Experiment gives Fe3Si (Fm-3m) a saturation magnetisation of 1.24 T. Fe3Si (Pm-3n) was studied in r2SCAN meta-GGA, where its spontaneous magnetization equals 1.91 T and its spin polarization of the density of states at the Fermi level equals -12 %.

La3Ce2ThP6 (C2/m) was studied in r²SCAN+rVV10, where its spontaneous magnetization equals 0.068 T and its spin polarization of the density of states at the Fermi level equals 51 %.

CaMnFeF6 (P4_2nm) was studied in r²SCAN+U, where its spontaneous magnetization equals 0.095 T.

Zn2MnNpO6 (R-3) was studied in r²SCAN+U, where its spontaneous magnetization equals 0.58 T.